Computed values

With SG4, we obtain for MgHg3S2Te2 (Pm) a cell volume of 233.3 Å³ and a number of atoms in the cell of 8.

With PET-OMAD-S (machine-learned potential), we obtain for wurtzite AlP (P63mc) a cell volume (Z = 2) of 81.92 Å³.

With PET-OMat-S+D3(BJ) (machine-learned potential), we obtain for PbMg2I6 (Cm) a cell volume (Z = 2) of 644.7 Å³.

With r²SCAN, we obtain for Co4FeCrSi2 (P4/mmm) a cell volume of 87.44 Å³, a number of formula units Z of 1 and a volume per atom of 10.93 Å³.

Calculations on Zr2MgCaN4 (R-3m) with r²SCAN yield a cell volume (hexagonal axes) of 296.6 Å³, a number of atoms in the cell of 24 and a volume per atom of 12.36 Å³.

With HSE06+D3, we obtain for Li2C2O4 (P21/c) a cell volume of 145.3 Å³, a number of atoms in the cell of 16 and a volume per atom of 9.080 Å³.

With r²SCAN, we obtain for In3Rh3Nb3Li2Na (Imm2) a cell volume of 387.9 Å³ and a number of atoms in the cell of 24.

With r²SCAN, we obtain for CuSrGe (P-6m2) a cell volume of 69.99 Å³, a number of formula units Z of 1 and a volume per atom of 23.33 Å³.

With PET-OMAD-S (machine-learned potential), we obtain for gamma-titanium monoaluminide a cell volume (Z = 1) of 31.55 Å³ and a volume per atom of 15.78 Å³.

Calculations on tin monocarbide (SnC) (P3m1) with GGA-PBEsol yield a cell volume (10 atoms) of 159.3 Å³.

Calculations on MoVTa2C2 (P3m1) with GGA-PBEsol yield a cell volume of 75.40 Å³ and a number of atoms in the cell of 6.

Calculations on ZnPSeS2 (P-1) with HSE06+D3 yield a cell volume (10 atoms) of 211.7 Å³ and a volume per atom of 21.17 Å³.